Computed values

At the rVV10 level, ordered SbSe0.5S1.5 (space group Cm, #8) shows a unit cell volume of 319.9 Å³ and a number of atoms in the cell of 12.